DFT results

According to SCAN, cubic barium stannate has a volume of the conventional unit cell of 70.28 Å³ and a number of formula units Z of 1.

According to r2SCAN, BaPdPtO6 (space group #149) has a volume of the conventional unit cell of 136.5 Å³ and a number of formula units Z of 1.